Computed values

ScHf3C2Se2 in P3m1 / r2SCAN / Fermi-level DOS including spin-orbit effects: 0.32 per eV per atom
In3Ir2TiZr2 in Amm2, no. 38 / r2SCAN / Fermi-level DOS including spin-orbit effects: 0.28 per eV per atom